First-principles data

[MACE-MPA-0 (machine-learned potential)] rhombohedral Pd2NiIn4 (R-3m, rhombohedral), same cell size and shape as Pd2NiSn4 (remark: without LO-TO splitting): ω_max(Γ) = 179 cm^-1
[SevenNet-0 (machine-learned potential)] monoclinic CaCu2Sn2 (C2/m, monoclinic) (remark: without LO-TO splitting): ω_max(Γ) = 195 cm^-1
[GFN1-xTB (tight binding)] Nb8Cr (I4/mmm) (remark: without LO-TO splitting): ω_max(Γ) = 211 cm^-1
[MACE-MPA-0 (machine-learned potential)] orthorhombic Ag3H2F (Immm, orthorhombic), at 1.5 gigapascals (remark: without LO-TO splitting): ω_max(Γ) = 743 cm^-1